Computed values

PtS [P4₂/mmc, tetragonal], -3% equibiaxial strain in (100) / DFT-r2SCAN / lowest optical-branch frequency at the BZ center (negative for an imaginary mode) 108.3 cm-1
Ru₂Pt₃ [R3̄m, rhombohedral], +0.8% equibiaxial strain in (0001) / DFT-PBEsol / lowest optical-branch frequency at the BZ center (negative for an imaginary mode) 54.75 cm-1
RbIn₂TlSe₄ [P6̄m2, hexagonal], -1% equibiaxial strain in (101̄0) / DFT-r2SCAN / lowest optical-branch frequency at the BZ center (negative for an imaginary mode) 34.24 cm-1 / average high-frequency dielectric constant 7.756 / static refractive index n(0) averaged over directions 2.785
BaAu₂In₂ [I4/mmm, tetragonal] / DFT-PBEsol / lowest optical-branch frequency at the BZ center (negative for an imaginary mode) 50.40 cm-1